First-principles data

Calculations on SrCuO2 in Cmcm (external pressure of 7.5 GPa) with GGA-PBEsol yield a lowest q = 0 optical phonon frequency ν_opt (minus sign if imaginary) of 71.00 cm^-1.
With GFN1-xTB (tight binding), we obtain for zirconium triselenide (ZrSe3) in P2_1/m ((001)-plane biaxial strain: +3%) a lowest q = 0 optical phonon frequency ν_opt (minus sign if imaginary) of 51.41 cm^-1.
Calculations on α-CO in P213 with optPBE-vdW yield a V/N of 21.0 Å³ per atom.
When unstrained CrSi2 (P6222) is measured, the band gap is 0.3 eV (300 K). Calculations on CrSi2 in Fddd (+1% biaxial strain in the (001) plane) with revM06 yield a calculated VBM–CBM gap of 2.08 eV.